DFT results

Within r2SCAN+D4, spinel HgCr2S4 (remark: the highest of several; with HSE06's ε∞) is found to have a zone-center LO phonon frequency of 381 cm^-1.